Calculated properties

[OFR2] cubic intermetallic MgZrPdAl (F4̄3m, #216), on the lattice of MgZrPdZn: density of states within about 0.2 eV of the Fermi energy = 0.430 states/eV per atom, mean Fermi velocity ⟨v_F⟩ = 5.089 10⁵ m/s
[DFT (LDA)] tetragonal intermetallic ScZrRuCu (P4mm, #99): density of states within about 0.2 eV of the Fermi energy = 0.807 states/eV per atom
[DFT (LDA)] tetragonal intermetallic Ti₄RuPd (P4/mmm, #123), -3% biaxial strain in the (001) plane (remark: doubtful: the average over energy may be far from the value at the Fermi level itself, and can even change the other way): density of states within about 0.2 eV of the Fermi energy = 0.788 states/eV per atom
[DFT-HSE06] orthorhombic Al₂BP₃ (Immm, #71): density of states within about 0.2 eV of the Fermi energy = 0.303 states/eV per atom